Calculated properties

compound  symmetry  case  method  calculated smallest direct gap [eV]
ordered Ga$_{0.5}$Al$_{0.5}$N  P3m1  +1% biaxial strain parallel to (0001)  HSE06@PBE  4.120
(001)-oriented alpha-cristobalite-like carbon dioxide surface  P4$_1$2$_1$2  4.2-Å-thick slab  DFT-HSE06  7.429